Simulation summary

Hg3Te2I2 [C2] was studied in DFT (r2SCAN), where its electronic permittivity by r2SCAN equals 7.62.

Within DFT (r2SCAN), ordered In0.5Ga0.5F3 [R-3] is found to have an electronic permittivity by r2SCAN of 2.24.

Within DFT (r2SCAN), Cs6Ni3As2P4 [Cmcm] is found to have an electronic permittivity by r2SCAN of 7.09.

Within DFT (r2SCAN), scheelite-type CaMoO4 is found to have an electronic permittivity by r2SCAN of 3.75.

Within DFT (r2SCAN), the potassium bismuth sulfide K2BiS2 [P21/c] is found to have an electronic permittivity by r2SCAN of 4.30.

Within DFT (r2SCAN), CsLiZnS2 [I-4m2] is found to have an electronic permittivity by r2SCAN of 4.29.

Within DFT (r2SCAN), CuIn4AlSe8 [P-42m] is found to have an electronic permittivity by r2SCAN of 7.63.

AgBiSBr2 [Cmcm] was studied in DFT (r2SCAN), where its electronic permittivity by r2SCAN equals 7.72.

CsAg intermetallic [Fm-3m] was studied in DFT (r2SCAN), where its electronic permittivity by r2SCAN equals 5.27.

the cadmium iridium selenide CdIr2Se4 [P-3m1] was studied in DFT (r2SCAN), where its electronic permittivity by r2SCAN equals 22.83.

defect chalcopyrite CdGa2Te4 [I-4] was studied in DFT (r2SCAN), where its electronic permittivity by r2SCAN equals 8.70.

the magnesium zinc nitride Mg2ZnN2 [I4/mmm] was studied in DFT (r2SCAN), where its electronic permittivity by r2SCAN equals 6.22.